Calculated properties

Compound  Space group  System  experimental value  Functional  Result
yttrium silver telluride (YAg3Te3)  R-3  n-type conduction  -  HSE06 + spin-orbit coupling  highest power factor over relaxation time (300 K) 17 ×10¹⁰ W/(m K² s); highest power factor over relaxation time (600 K) 34 ×10¹⁰ W/(m K² s); highest power factor over relaxation time (900 K) 42 ×10¹⁰ W/(m K² s)
Al2PdIr2CoTi2  P-4m2  -  -  DFT (r2SCAN)  quadrupole coupling size (Co) 3.15 MHz; highest NQR line (Co) 0.674 MHz; field gradient Vzz (Al) -0.09 ×10²¹ V/m²; field gradient's asymmetry (Al) 0.25; quadrupole coupling size (Al) 0.326 MHz; highest NQR line (Al) 0.097 MHz
ordered PbS0.4Se0.6  I4/mmm  (001) plane strained biaxially by -1.5%  -  mBEEF  energy relative to the unstrained cell 6.013 meV/atom; mean in-plane stress, positive in tension -2.188 GPa
magnetite (Fe3O4)  Fd-3m  (100) slab, Fe termination above Fe2O4  Fe3O4 (magnetite, Fd-3m): work function 5.2 eV (approximate value)  DFT (r2SCAN)  work function 3.75 eV
MnCuGaAl intermetallic  Pmmm  -  -  DFT (r2SCAN)  site moments (Mn) 3.20 μB; site moments (Cu) -0.04 μB; site moments (Ga) -0.09 μB; site moments (Al) -0.09 μB
Sr4BiNTe  I4mm  -  -  hybrid DFT (HSE06)  electronic permittivity 6.99; refractive index 2.64; birefringence 0.104; reflectance below the gap 0.204; electronic polarisability 34.9 Å³ per formula unit
Heusler SnZrNi2  -  -  -  PBEsol + spin-orbit coupling  plasma energy 3.9 eV; root mean square Fermi speed 0.42 ×10⁶ m/s; coupling weighted logarithmic mean phonon energy 8.1 meV; coupling weighted root mean square phonon energy 11 meV; lambda times mean square phonon energy 85 meV²; phonon energy below which half of lambda lies 7.7 meV
Pd5AuZn6 intermetallic  Cmmm  -  -  DFT (r2SCAN)  states at the Fermi level 0.23 per eV per atom